Calculations on titanium tin carbide [R3m] with HSE06 hybrid DFT yield a lowest optical phonon at the zone centre (negative if imaginary) of 101.5 cm⁻¹.

With r2SCAN+rVV10, we obtain for CsLiZrCl6 [P-31c] a nearest neighbours (Zr–Cl) of 2.48 Å, a nearest neighbours (Li–Cl) of 2.55 Å and a nearest neighbours (Cs–Cl) of 3.42 Å.

Calculations on CB electrons in SrHfTeO6 [P-31c] with HSE06 + spin-orbit coupling yield a highest power factor over relaxation time (300 K) of 3.9 ×10¹⁰ W/(m K² s), a highest power factor over relaxation time (600 K) of 12 ×10¹⁰ W/(m K² s) and a highest power factor over relaxation time (900 K) of 21 ×10¹⁰ W/(m K² s).

Calculations on scandium(III) sulfide [R-3] (P = 1.5 GPa) with r2SCAN+D3(BJ) yield a static permittivity of 18.

Calculations on Lu4Zr3O12 [P1] with r2SCAN meta-GGA yield a mean longitudinal polar phonon of 70 meV.

Calculations on Sb on Ge's site in Ge3Si13 [P1] (site 1a at 0.5 0.82 0.06, in the growth that favours it most) with r2SCAN with HSE06 band edges (remark: further charges may be stable) yield a formation energy with Fermi level in mid gap of 0.68 eV.

With r2SCAN meta-GGA, we obtain for the (100) surface of Mg3Ta2Al18 [Fd-3m] (ending in Mg (out of MgAl4) over 4 Al and, on the other side, ending in 2 Al over 4 Al (out of MgAl4) and 2 Al) a mean surface energy of 1.30 J/m² and a mean tensile surface stress averaged over directions of 1.7 N/m.

Calculations on C14H18CoN12O8 [P-1] with r2SCAN+rVV10 yield a distance to the next valence band of its spin of 0.03 eV and a distance to the valence top of the other spin of 0.37 eV.

Calculations on V3SiC [Pnma] with r2SCAN meta-GGA yield a unscreened plasma energy of free electrons of 2.70 eV, a least unscreened plasma energy over polarisations of 2.40 eV, a sunlight absorbed by an opaque piece of 43 %, a daylight through a 10 nm film of 21 % and a mean interband ε2 from 800 to 2500 nm of 41.

With r2SCAN meta-GGA, we obtain for Cs2SrV4O12 [P4/mmm] a nearest neighbours (V–O) of 1.64 Å, a nearest neighbours (Sr–O) of 2.62 Å and a nearest neighbours (Cs–O) of 3.22 Å.

With r2SCAN meta-GGA, we obtain for chalcopyrite cadmium germanium arsenide [I-42d] ((110)-plane biaxial strain: +1.5%, cell clamped out of plane) an energy relative to the unstrained cell of 4.718 meV/atom and a mean in-plane stress, positive in tension of 1.993 GPa.

With r2SCAN meta-GGA, we obtain for In4AsP3S8Se8 [C2] a hole mass (harmonic mean over directions) of 0.776 m_e.

Calculations on Ba3Mg2Zn4 [C2/m] with r2SCAN meta-GGA yield a shear modulus of 10.2 GPa, a Young's modulus of 27.1 GPa, a Poisson ratio of 0.33, a density of 4.31 g/cm³, a hydrostatic bulk modulus of 26.0 GPa and a universal anisotropy index of 2.8.

Calculations on CsNbO(P2O7) [P21/c] with HSE06 hybrid DFT yield a theoretical band gap of 5.2 eV.

Calculations on ScRu3B4 [Cmcm] with r2SCAN meta-GGA yield a bulk modulus of 274 GPa.

With PBEsol + spin-orbit coupling, we obtain for D023 hafnium trialuminide an electron phonon coupling lambda of 0.22, a three lowest branches share of lambda of 22 %, a superconducting temperature of 0.00 K, a superconducting temperature anisotropic of 0.00 K, a Sommerfeld coefficient with phonon enhancement of 3.3 mJ/(K² mol of formula units) and a states of both spins at Fermi level of 0.29 per eV per atom.